{"formula": "Dy2Ni3B6", "sg": "Cmmm", "xc": "PBE", "crystallographic density Dx [g/cm³]": 8.09, "formation energy ΔEcp relative to the most competing phases [meV/atom]": 4, "Fermi-level density of states [per eV per atom]": 0.46}